Simulation summary

When monoclinic Ga₄Ag₄Mg₃ [C2/m] is calculated with DFT-r2SCAN, the ħω_p (intraband, unscreened) is 5.90 eV, the lowest of the three principal unscreened plasma energies is 4.74 eV, the first (lowest) plasmon energy is 11.20 eV, the plasmonic quality factor −ε1/ε2 at 633 nm is 0.49, the solar absorptance αs (opaque) is 25 % and the light transmittance τv of a 10 nm layer is 16 %.